Calculated properties

Na5TaO5 [C2/c] / r²SCAN / total spin moment 0.00 μB per formula unit
Sr2CoAuO [#123] / LDA (remark: another spin order may be lower) / total spin moment 0.69 μB per formula unit
CoNi2Cu2 [#160] / r²SCAN (remark: another spin order may be lower) / total spin moment 2.97 μB per formula unit
TiVO4 [#119] / PBE / total spin moment 0.99 μB per formula unit
NaMo6Te8 [#148] / r²SCAN / total spin moment 0.00 μB per formula unit
ReIr [#51] / r²SCAN / total spin moment 0.00 μB per formula unit
ErSc2Ga4 [I4/mmm] / PBEsol (remark: another spin order may be lower) / total spin moment 2.46 μB per formula unit
Sc4AuS2 [Cmcm] / r²SCAN / total spin moment 0.00 μB per formula unit